Computed values

Crystal  Space group  System  Functional  Result
AlV2F9  P-3m1  -  r2SCAN+U  computed Eg^dir 1.76 eV
KScHfO4  Pmma  -  HSE06  computed Eg^dir 6.04 eV
Mg2ThBr6  P3m1  -  HSE06  computed Eg^dir 1.44 eV
RbPaS3  Pm-3m  -  HSE06  computed Eg^dir 2.13 eV; mass density 4.78 g/cc
KLi3CuBr5  P2_1  -  r2SCAN+rVV10  computed Eg^dir 2.56 eV
RaSrHf2O6  Cmmm  nonmagnetic calculation  r2SCAN  computed Eg^dir 4.38 eV
SrCaTi2O6  R3  -  HSE06  computed Eg^dir 4.16 eV
LiLuCl4  P2/c  -  HSE06  computed Eg^dir 6.37 eV
Sc2CF2  P-3m1  -  HSE06  computed Eg^dir 2.37 eV
TlAlTe2  I-42d  -  HSE06  computed Eg^dir 2.39 eV
NaB2F7  C2  nonmagnetic calculation  PBE  computed Eg^dir 8.08 eV
BaSnF6  R-3  -  HSE06  computed Eg^dir 7.85 eV
Cs2KAs  P6_3/mmc  -  r2SCAN+rVV10  computed Eg^dir 0.58 eV
BaAgSb  P63/mmc  -  HSE06  computed Eg^dir 1.09 eV
Rb2LiVO4  Cmc2_1  -  HSE06  computed Eg^dir 5.68 eV
TlBiHf2O6  Pmc2_1  -  HSE06  computed Eg^dir 3.59 eV